Sc2ZrN3 (space group Immm) / r²SCAN, quasi-harmonic to first order / mean linear thermal expansion coefficient at room temperature from r2SCAN 6.9 ppm/°C / r2SCAN average linear TEC in the range 300–1000 K 8.2 ppm/°C / average Grüneisen parameter at room temperature (r2SCAN) 1.69 / r2SCAN thermal pressure coefficient at room temperature 4.62 MPa/K
A15 Nb₃Rh / r²SCAN, quasi-harmonic to first order / mean linear thermal expansion coefficient at room temperature from r2SCAN 5.5 ppm/°C / r2SCAN average linear TEC in the range 300–1000 K 5.7 ppm/°C / average Grüneisen parameter at room temperature (r2SCAN) 1.48 / r2SCAN thermal pressure coefficient at room temperature 3.47 MPa/K